ZnBe5As2Se3 (space group I-4m2, no. 119) by r²SCAN+rVV10 => unit-cell volume (Z = 2) 367.4 Å³
CoRuVSi3 (space group R3m, no. 160) by HISS => unit-cell volume (hexagonal axes) 245.3 Å³, number of formula units Z 3
FeLa3O5 (space group Pm, no. 6) by r²SCAN+U => unit-cell volume (Z = 2) 317.0 Å³, volume per atom 17.61 Å³
MgAl2Si2C4 (space group P-3m1) by r²SCAN => unit-cell volume (9 atoms) 97.47 Å³
Pd2BiTe3 (space group P3m1, no. 156) by r²SCAN+rVV10 => unit-cell volume (6 atoms) 149.3 Å³
GaY4N5 (space group R3m) by PBE => unit-cell volume (hexagonal axes) 514.1 Å³, number of formula units Z 3
Zr2SrBaO6 (space group Amm2, no. 38) by MACE-MPA-0 (machine-learned potential) => unit-cell volume 302.5 Å³, number of formula units Z 2, volume per atom 15.13 Å³
Sc2K2Se3S (space group R3m, no. 160) by r²SCAN+rVV10 => unit-cell volume (hexagonal axes) 597.6 Å³, number of formula units Z 3
Sn (space group Ia-3, no. 206) by CHGNet 0.3.0 (machine-learned potential) => unit-cell volume 537.1 Å³, number of atoms in the cell 16
Ba2GeO4 (space group I4/mmm, no. 139) by PET-OMAD-S (machine-learned potential) => unit-cell volume (Z = 2) 206.0 Å³, volume per atom 14.71 Å³
Cd3PbSeS3 (space group Cm, no. 8) by r²SCAN => unit-cell volume (Z = 2) 448.4 Å³, volume per atom 28.02 Å³
CoScBC (space group Pmc21, no. 26) by MACE-MPA-0 (machine-learned potential) => unit-cell volume (Z = 6) 261.8 Å³
PbSrO2 (space group Pmc21, no. 26) by r²SCAN+rVV10 => unit-cell volume 139.4 Å³, number of formula units Z 2
Rh3IrSr2 (space group R-3m, no. 166) by r²SCAN => unit-cell volume (hexagonal axes) 342.8 Å³, number of formula units Z 3
K2TeCl4Br2 (space group I4/mmm, no. 139) by PET-OMAD-S (machine-learned potential) => unit-cell volume 544.2 Å³, number of atoms in the cell 18
TiTaSiC3 (space group P3m1, no. 156) by vdW-DF2 => unit-cell volume 80.10 Å³, number of formula units Z 1